First-principles data

BiCuSr [P63/mmc, hexagonal] by r2SCAN+rVV10 → unit cell volume (6 atoms) 162.8 Å³
YAl2N3 [P3m1] by DFT-PBE → cell volume (6 atoms) 78.29 Å³
Zr5TaRu8AlGa [P2/m] by PET-OMat-S (machine-learned potential) → unit cell volume 261.7 Å³, number of formula units Z 1
In2Sc3GaN6 [Pm] by PET-OMAD-S (machine-learned potential) → volume of the conventional unit cell 136.3 Å³, number of formula units Z 1
Pd [Fm-3m] by DFT-PBEsol → cell volume (4 atoms) 58.11 Å³
HfO5W [Pm, monoclinic] by DFT-PBE → volume of the conventional unit cell (7 atoms) 98.33 Å³
AgIrLa2 [P21/m, monoclinic] by PET-OMat-S (machine-learned potential) → unit cell volume 217.7 Å³, number of atoms in the cell 8
Hf2N2O [P-3c1, trigonal] by DFT-HSE06 → cell volume V 376.8 Å³, number of formula units Z 6, volume per atom 12.56 Å³